cubic Sr$_{2}$LaFeO$_{6}$ in Fm-3m was studied in BLYP (remark: not the ground state), where its total spin moment equals 3.0 μB per formula unit.